First-principles data

EuGaPtSn (Cmc2_1, no. 36) was studied in DFT-r2SCAN, where its formation energy equals -0.8 eV/atom.